Within r²SCAN, a neutral vacant Mg site in B2Ir5Mg2Ti (P4/mbm) (Mg-rich) is found to have an E_f (unrelaxed) of 3.52 eV.
Within r2SCAN+rVV10, the (201) surface of ScO2 (C2/m) is found to have a surface energy σ of 1.28 J m-2.